1. Ca$_{2}$Nd$_{2}$Mn$_{2}$O$_{9}$ (P321, trigonal): HSE06 (on a learned potential's structures, which DFT didn't relax again where its forces were small, with any size correction from that potential's own relaxations, and in HSE06's lattice) HSE06-calculated migration energy E$_{m}$ of Cu_i along the easiest route 2.22 eV